DFT results

HfNF (No. 11) / r²SCAN+rVV10 / density: 9.49 g/cm³ / cohesive energy: 7.03 eV/atom